HSE06 gives SnZnSe2 in Pmmn a reflectivity R(λ = 589 nm) of 40.60 %, an optical constant n at 589 nm of 4.320, an optical constant n at 193 nm of 1.880 and an imaginary refractive index (193 nm) of 1.859.
r2SCAN gives cubic Pd₆Cu₂B in #225 a reflectivity R(λ = 589 nm) of 62.04 %, an optical constant n at 589 nm of 2.206, an imaginary refractive index (589 nm) of 3.601 and an imaginary refractive index (193 nm) of 1.474.
PBEsol predicts that TaW2B4 in Immm (+2.25% shear strain between [100] and [010]) (remark: doubtful: the differences between the cells may be largely numerical noise or rounding) has a reflectivity R(λ = 589 nm) of 68.19 %, an optical constant n at 589 nm of 2.719, an imaginary refractive index (589 nm) of 4.512, an optical constant n at 193 nm of 2.190 and an imaginary refractive index (193 nm) of 2.298.